Zr$_{4}$GeN$_{2}$ (No. 63) by r²SCAN => r2SCAN resistivity of a square wire of width 8 nm at 300 K, including any spin-orbit correction 49.2 μΩ-cm, electron Drude lifetime τ$_{D}$ at T = 300 K from r2SCAN, with spin–orbit correction if any 9.3 fs, r2SCAN Ziman electron-phonon resistivity at 77 K, SOC-corrected where applicable 6.52 μΩ-cm, r²SCAN intraband plasma frequency with spin-orbit coupling correction, if any 3.02 eV, temperature coefficient of the phonon-limited resistivity at 300 K (r2SCAN, with any spin-orbit correction) 0.404 % per K, electrical resistivity anisotropy ratio (max/min) 2.54